Crystal, Symmetry, Method, Theoretical Eg of the non-polar reference phase [eV]
Ag3GeF7, #8, DFT-r2SCAN, 1.26